| Crystal | Symmetry | System | Theory | Remark | Result |
|---|---|---|---|---|---|
| zinc-blende GeSi | - | Ag on the Ge site | r2SCAN with HSE06 band edges | - | unpaired-spin count for q = 0 1; unpaired-spin count for q = -1 0.00 |
| Sr2BiScO6 | P21/c | Sn on Bi's site | r2SCAN with HSE06 band edges | - | unpaired-spin count for q = +1 0.00; unpaired-spin count for q = 0 1; unpaired-spin count for q = -1 0.00 |
| PdSeO3 | C2/m | C on O's site, site 4i at 0.11 0 0.87 | r2SCAN+rVV10 with HSE06 band edges | - | unpaired-spin count for q = 0 0.00; unpaired-spin count for q = -1 1 |
| La<sub>3</sub>GaO<sub>6</sub> | Cmc2<sub>1</sub> | La antisite on the Ga site | r2SCAN with HSE06 band edges | - | unpaired-spin count for q = +1 1; unpaired-spin count for q = 0 0.00; unpaired-spin count for q = -2 0.00; unpaired-spin count for q = -4 0.00 |
| Li<sub>8</sub>N<sub>2</sub>Se | I4<sub>1</sub>md | C on the N site | r2SCAN with HSE06 band edges | - | unpaired-spin count for q = +3 2; unpaired-spin count for q = +2 1; unpaired-spin count for q = 0 1; unpaired-spin count for q = -1 0.00 |
| Sr<sub>4</sub>SbAsO | I4mm | As vacancy defect | r2SCAN+rVV10 with HSE06 band edges | - | unpaired-spin count for q = +3 0.00; unpaired-spin count for q = +2 1; unpaired-spin count for q = +1 0.00 |
| CdSiAsP | Cc | As on Si's site | r2SCAN with HSE06 band edges | - | unpaired-spin count for q = +1 0.00; unpaired-spin count for q = 0 1; unpaired-spin count for q = -1 0.00 |
| LiSi<sub>2</sub>N<sub>3</sub> | Cmc2<sub>1</sub> | Si antisite on the Li site | r2SCAN with HSE06 band edges | - | unpaired-spin count for q = -3 0.00 |
| Ba<sub>2</sub>TiS<sub>4</sub> | Pnma | Cl on the S site, Wyckoff position 4c at (0.02, 0.25, 0.91) | r2SCAN+rVV10 with HSE06 band edges | further charges may be stable | unpaired-spin count for q = +1 0.00; unpaired-spin count for q = 0 1 |
| M'-YTaO<sub>4</sub> | P2/c | Mg on the Y site | r2SCAN with HSE06 band edges | - | unpaired-spin count for q = +3 0.00; unpaired-spin count for q = +2 1; unpaired-spin count for q = +1 0.00; unpaired-spin count for q = 0 1; unpaired-spin count for q = -1 0.00 |
| SrY<sub>2</sub>O<sub>4</sub> | Cmcm | Mn on the Y site | r2SCAN with HSE06 band edges | further charges may be stable | unpaired-spin count for q = +2 2; unpaired-spin count for q = +1 3; unpaired-spin count for q = 0 4; unpaired-spin count for q = -1 5 |
| Ti<sub>3</sub>O<sub>3</sub>N<sub>2</sub> | Cmcm | Al on the Ti site, Wyckoff position 4c at (0, 0.2, 0.25) | r2SCAN with HSE06 band edges | further charges may be stable | unpaired-spin count for q = 0 1; unpaired-spin count for q = -1 0.00 |
| T2-MgAl<sub>2</sub>C<sub>2</sub> | - | interstitial C | r2SCAN with HSE06 band edges | - | unpaired-spin count for q = +2 0.00; unpaired-spin count for q = +1 1; unpaired-spin count for q = 0 2; unpaired-spin count for q = -1 1; unpaired-spin count for q = -2 0.00 |
| Ag<sub>4</sub>SiO<sub>4</sub> | P4<sub>2</sub>/n | interstitial O | r2SCAN with HSE06 band edges | - | unpaired-spin count for q = -1 1 |
| V<sub>2</sub>Te<sub>2</sub>O<sub>9</sub> | P2<sub>1</sub>/c | H interstitial | r2SCAN with HSE06 band edges | - | unpaired-spin count for q = +1 0.00; unpaired-spin count for q = 0 1 |
| CaPbF<sub>6</sub> | Fm-3m | Li on the Ca site | r2SCAN with HSE06 band edges | further charges may be stable | unpaired-spin count for q = 0 1; unpaired-spin count for q = -1 0.00 |